DFT results

GePtS₃ in C2/m, holes; r²SCAN with spin–orbit coupling; S at carrier concentration 1e+18 cm⁻³ and T = 300 K: 525 μV K⁻¹; S at carrier concentration 1e+19 cm⁻³ and T = 300 K: 328 μV K⁻¹